- Hf2TaCo9 [R-3m, No. 166], (0001) in-plane biaxial strain of +1.5%: r2SCAN cell length a 4.749 Å, c-axis length 22.98 Å, D_calc 11.86 g/cm3, nearest-neighbor distance averaged over all atoms 2.422 Å, shortest Ta nearest-neighbour distance 2.742 Å, largest Ta–ligand distance in the first coordination shell 3.148 Å
- C-type scandia, vacant O site (Va_O): HSE06 spectral width of the emission at T = 300 K (h⁺ capture, initial q = +1) 0.68 eV
- Mg2Rh5B3 [P4/mbm, No. 127]: r2SCAN mean Mg Bader volume 5.0 Å3, mean Rh Bader volume 16.6 Å3, mean B Bader volume 7.8 Å3
- InP (indium(III) phosphide), Zn interstitial (Zn_i), growth conditions giving the lowest defect formation energy: r2SCAN+rVV10 with HSE06 band edges (remark: further charges may be stable) E_form at the VBM (q = +2) -0.05 eV
- K2Li2ThS4 [C2/m]: r2SCAN shortest Li–S distance 2.45 Å, shortest Th–S distance 2.79 Å, shortest K–S distance 3.29 Å
- YRh2Si [Cmcm, No. 63]: r2SCAN elastic constant C44 49.2 GPa, elastic constant C55 92.3 GPa, elastic constant C66 41.5 GPa
- Rb2Hg2SnI4 [I4/mmm, No. 139]: r2SCAN+rVV10 occupation n_5p per Sn atom 2.1, occupation n_5p per I atom 5.5, DOS-weighted average of E − EF over occupied I 5p states -2.83 eV
- CaCl2 (calcium chloride) [P42/mnm, No. 136], hole-type charge carriers: r2SCAN+SOC (S²σ/τ)_max at T = 300 K 5.6 ×10¹⁰ W/(m K² s), (S²σ/τ)_max at T = 600 K 18 ×10¹⁰ W/(m K² s), (S²σ/τ)_max at T = 900 K 30 ×10¹⁰ W/(m K² s)